Simulation summary

crystal; symmetry; method; total magnetic moment [μB/formula unit]
Ru2VO7; P-1; r²SCAN+rVV10; 0.00